Calculated properties

With r2SCAN, corrected for spin-orbit coupling, we obtain for BiNbO4 (space group Pnna) a formation energy per atom of -2.2 eV atom⁻¹.